First-principles data

- BaSr3F8 in Pm-3m, interstitial Sr, in the growth that favours it most: r2SCAN with HSE06 band edges defect formation energy ΔHD,q (q = +2, EF = EV) -11.24 eV, defect formation energy ΔHD,q (q = 0, EF = EV) 4.29 eV
- WO2 in C2/c, no. 15: r2SCAN+D3(BJ) calculated Eg 0.00 eV
- Ga6Al2N5As3 in P1, no. 1, neutral point defect V_N (site 1 of 5), supercell size: 32 atoms, reference: pure elements: PET-MAD-S 1.6 (machine-learned potential) formation energy E_f 2.54 eV
- RbSrUCl6 in P-31c: r2SCAN+U effective mass of electrons 23.00 mₑ